Q: What does r²SCAN give for TaTc₂Be in Fm-3m?
A: The total magnetic moment per formula unit is 0.00 μB.

Q: What does r²SCAN give for CaMn₂PN in Cmcm?
A: The net magnetisation per formula unit is 0.00 μ_B.

Task: estimate the r2SCAN+rVV10 result for InSeBr in Pmmn.
Answer: total magnetic moment 0.00 μB per formula unit

Task: estimate the r²SCAN result for SmAlGe in I4₁md (remark: 4f moments left out).
Answer: total spin moment per formula unit 0.00 μB

Q: What does PBE+U give for SbNi3O6 in R3 (remark: another spin order may be lower)?
A: The magnetic moment per formula unit is 5.0 μB.

Q: What does r²SCAN give for NbRhCo3Ni in R3m (remark: another spin order may be lower)?
A: The magnetic moment is 5.58 μB/formula unit.

Q: What does OFR2 give for VPtS2Se2 in Pm (remark: another spin order may be lower)?
A: The net magnetic moment is 1.00 μB per formula unit.

Task: estimate the r²SCAN result for Li₃Zn₄NbSe₄S₄ in P-4.
Answer: net magnetic moment 0.00 μB/formula unit

Q: What does r2SCAN+rVV10 give for Cu(CO)(HSO4) in P21/c?
A: The total spin moment is 0.00 μB/formula unit.

Task: estimate the r2SCAN+rVV10 result for Li₂TcBr₆ in R-3.
Answer: total magnetic moment 0.00 μB/formula unit

Task: estimate the GGA-PBEsol result for Y₄PtTe₃ in Pm-3m.
Answer: net magnetic moment 0.00 μB/formula unit

Q: What does r²SCAN give for Rb₂RuO₄ in Pnma?
A: The total magnetic moment is 0.00 μB per formula unit.

Task: estimate the PBEsol+U result for BiCrF₆ in R-3.
Answer: net magnetisation per formula unit 3.00 μ_B

Q: What does PBE+U give for Sr₄MoMn₃O₁₂ in P4/mmm (remark: another spin order may be lower)?
A: The magnetic moment per formula unit is 11.0 μB.

Task: estimate the r²SCAN result for orthorhombic BeSiN₂.
Answer: total spin moment 0.00 μB per formula unit

Task: estimate the r²SCAN result for Cu₃Cr₈GeS₁₆ in R3m.
Answer: net magnetisation per formula unit 0.00 μ_B

Task: estimate the r²SCAN result for W₂B₃ in P-3m1.
Answer: magnetic moment 0.00 μB/formula unit

Q: What does r²SCAN give for Ru4IrSi5 in R-3m?
A: The net moment per formula unit is 0.00 μB.

Q: What does rev-vdW-DF2+SOC give for MnRuSe₂ in P-4m2 (remark: other calculations of this phase find no net moment)?
A: The total magnetic moment per formula unit is 2.06 μB.

Task: estimate the r²SCAN result for LaPtSi in P63/mmc.
Answer: net magnetisation per formula unit 0.00 μ_B

Q: What does r²SCAN give for GdGaO3 in Pnma?
A: The net magnetic moment is 0.00 μB per formula unit.

Q: What does r2SCAN+rVV10 give for Ca₄TiN₄ in P-1?
A: The net magnetisation per formula unit is 0.00 μ_B.

Q: What does GGA-PBEsol give for CoPd2Ni6 in C2/m (remark: another spin order may be lower)?
A: The total spin moment is 6.63 μB per formula unit.

Task: estimate the r²SCAN result for Pr₄CuS₃ in I4/mmm (remark: 4f moments left out).
Answer: net magnetisation per formula unit 0.00 μ_B